compound  space group  functional  result
Ca5Sn2As6  Pbam  the study of doping limits (r2SCAN, against HSE06's band edges)  E_C − E_F at the n-type doping limit -0.33 eV; p-type Fermi-level pinning energy above the valence-band maximum -0.31 eV
Li2CaGeO4  I-42m  the study of doping limits (r2SCAN+rVV10, against HSE06's band edges)  E_C − E_F at the n-type doping limit 1.31 eV